r2SCAN+rVV10 gives TlTeS$_3$ (C2/m) a nearest neighbours (S–S) of 2.05 Å, a nearest neighbours (Te–S) of 2.37 Å and a nearest neighbours (Tl–S) of 3.15 Å. r2SCAN+rVV10 with HSE06 band edges gives a substitutional selenium impurity at the arsenic site in Ge$_2$SiAs$_3$ (C2/m) (Wyckoff position 4i (0.34, 0, 0.33)) a transition level above valence band (+1/0) of 1.06 eV and a transition level below conduction band (+1/0) of 0.04 eV.